| Compound | Symmetry | System | Theory | Remark | Result | experimental value |
|---|---|---|---|---|---|---|
| trigonal Hf5Ta2W2C9 | P-3m1 | - | r2SCAN meta-GGA | - | magnetic moment 0.0 μB/atom | - |
| BiMgTeO6 | P-31c | - | HSE06 + SOC | - | undoped Seebeck coefficient (a, 300 K) -2 μV/K; undoped Seebeck coefficient (a, 600 K) 2 μV/K; undoped Seebeck coefficient (a, 900 K) 8 μV/K; undoped Seebeck coefficient (c, 300 K) 14 μV/K; undoped Seebeck coefficient (c, 600 K) 10 μV/K; undoped Seebeck coefficient (c, 900 K) 11 μV/K | - |
| ilmenite-type LiNbO3 | R-3 | C-for-O substitution (C_O) | r2SCAN with HSE06 band edges | - | zero phonon line (hole capture at charge -2) 3.33 eV; relaxation energy (hole capture at charge -2) 1.06 eV; mean phonon energy (hole capture at charge -2) 70 meV; lower bound on the Huang Rhys factor (hole capture at charge -2) 15.1; classical barrier to nonradiative capture (hole capture at charge -2) 1.22 eV; emission peak if radiative (hole capture at charge -2) 2.27 eV | - |
| triclinic ZnS2O7 | P-1 | T/K = 300 | r2SCAN meta-GGA | - | frequency below which heat is carried (50%) 50 cm-1 | - |
| quadruple perovskite DyCu3Fe4O12 | Im-3 | - | r2SCAN+U | - | bulk over shear modulus 2.07; longitudinal sound speed 7.39 km/s; transverse sound speed 4.01 km/s; mean sound speed 4.47 km/s; Debye temperature 618 K; minimum lattice thermal conductivity 1.8 W/(m K) | - |
| trigonal Sr2H3I | P-3m1 | T/K = 300 | r2SCAN meta-GGA | - | lattice thermal conductivity 2.0 W/(m K); isotopically pure lattice thermal conductivity 2.0 W/(m K); lattice thermal conductivity in 100 nm grains 1.7 W/(m K); lattice thermal diffusivity 1.4 mm²/s; isochoric heat capacity 1.40 MJ/(m³ K); heat capacity weighted anharmonic linewidth percent of frequency 5.1 | - |
| rhombohedral MgMnRu2 | R-3m | (0001) biaxial strain, ε = +1.5% | r2SCAN meta-GGA | - | density of states within about 0.4 eV of the Fermi level 1.019 states/eV per atom; largest spin moment on one atom 3.246 μB; energy relative to the unstrained cell 6.756 meV/atom; mean in-plane stress, positive in tension 5.022 GPa | - |
| monoclinic Na2P2S6 | P2_1/m | hole carriers | r2SCAN + SOC | - | highest power factor over relaxation time (300 K) 13 ×10¹⁰ W/(m K² s); highest power factor over relaxation time (600 K) 18 ×10¹⁰ W/(m K² s); highest power factor over relaxation time (900 K) 19 ×10¹⁰ W/(m K² s) | - |
| tetragonal HgZn4STe4 | I-4 | - | MACE-MPA-0 (machine-learned potential) | - | bulk modulus 44 GPa | - |
| Ag(111)/CuS(0001) | - | - | r2SCAN+rVV10 | - | work of separation 1.39 J/m²; shortest distance across 2.60 Å | - |
| palmierite-type Sr3V2O8 | - | - | HSE06 hybrid DFT | - | calculated band gap 5.4 eV | optical gap 3.85 eV (rhombohedral, fundamental absorption boundary, optical absorption) |
| tetragonal WTa5Al2 | P-4m2 | - | DFT-LDA | - | density of states within about 0.2 eV of the Fermi level 1.329 states/eV per atom | - |
| orthorhombic Mg2Ag5In2 | Amm2 | - | r2SCAN meta-GGA | - | permittivity at 633 nm (ε1) -18; permittivity at 633 nm (ε2) 31 | - |
| monoclinic SnTaO3 | C2 | - | r2SCANh | doubtful | calculated smallest direct gap 0.446 eV | - |
| Rb2CeAs2O6 | P-3m1 | - | r2SCAN shifted to the HSE06 gap | - | refractive index at 589 nm (across c) 2.02; refractive index at 589 nm (along c) 1.81 | - |
| monoclinic Ca2VWO6 | P2_1/c | - | r2SCAN meta-GGA | - | largest atomic moment 1.80 μB; magnetisation 0.00 T; lead of parallel spins over the best other order -87 meV per magnetic atom | - |
| Nb2CoIrSn2 | Pm | - | r2SCAN meta-GGA | - | hole mass (along b) 0.99 m_e; hole mass (at 3° from a) 1.0 m_e; hole mass (at 3° from the normal to the ab plane) 2.1 m_e | - |
| orthorhombic FeCo5Ni12 | Cmmm | - | r2SCAN meta-GGA | - | mean Bader basin volume (Fe) 10.1 Å³; mean Bader basin volume (Co) 10.4 Å³; mean Bader basin volume (Ni) 10.8 Å³ | - |
| monoclinic KCrP2S7 | C2 | - | r2SCAN meta-GGA | - | electrons per atom (filled shells, K 3p) 6.0; band centre from the valence band top (filled shells, K 3p) -13.25 eV; electrons per atom (filled shells, Cr 3d) 4.7; band centre from the valence band top (filled shells, Cr 3d) -1.77 eV; electrons per atom (filled shells, P 3p) 2.8; electrons per atom (filled shells, S 3p) 4.6 | - |
| monoclinic CsTl2U3S8 | Cm | - | r2SCAN+rVV10 | - | volume 32 Å³/atom | - |
| hexagonal ZnGa4Sn | P6/mmm | - | r2SCAN meta-GGA | - | colour CIELAB (L*) 96; colour CIELAB (a*) 1; colour CIELAB (b*) 0.00; colour CIELAB (C*) 1 | - |
| tetragonal Tm2Ge2O7 | - | - | r2SCAN shifted to the HSE06 gap | 4f levels left out | onset of direct absorption at 1 per μm 5.83 eV; calculated onset above band gap 0.04 eV; onset of direct absorption at 10 per μm 6.69 eV; direct absorption at 589 nm 0.00 per μm; efficiency of an ideal solar cell 0.5 μm thick by direct absorption 0.0 % | - |
| cubic In2O3 | - | O self-interstitial (O_i) | HSE06 hybrid DFT | - | zero phonon line (electron capture at charge +1) 1.65 eV; relaxation energy (electron capture at charge +1) 1.46 eV; mean phonon energy (electron capture at charge +1) 96 meV; lower bound on the Huang Rhys factor (electron capture at charge +1) 15.1; classical barrier to nonradiative capture (electron capture at charge +1) 0.01 eV | - |
| hexagonal TiPtIn | P-62m | - | r2SCAN meta-GGA | - | states at the Fermi level 0.21 per eV per atom | - |